First-principles data

Task: estimate the DD-r²SCANH with spin-orbit coupling result for hexagonal NaBa2BiSe [No. 194].
Answer: E_g^dir − E_g (DD-r2SCANH) 0.56 eV

Q: What does DD-r²SCANH with spin-orbit coupling give for rhombohedral tungsten disulphide?
A: The E_g^dir − E_g (DD-r2SCANH) is 0.58 eV.